Calculated properties

- Ag2ZnSiO4 (Pc): DFT-r2SCAN magnetic moment 0.00 μB per formula unit
- KLiSO4 (P63): DFT-r2SCAN magnetic moment 0.00 μB per formula unit
- FePd2Ag (P4/mmm): DFT-PBEsol (remark: other calculations of this phase find no net moment) total magnetic moment 3.51 μB per formula unit
- FePt6Ga (P4/mmm): DFT-r2SCAN net moment per formula unit 0.00 μB
- Rh15Te16 (P2/m): DFT-r2SCAN total magnetic moment 0.00 μB per formula unit
- MgW5O16 (Pc): r2SCAN+U magnetic moment 0.00 μB per formula unit
- P4S6Br6 (R3): r2SCAN+D4 total spin moment per formula unit 0.00 μB
- VOBrCl (C2): r2SCAN+rVV10 total spin moment 0.00 μB/formula unit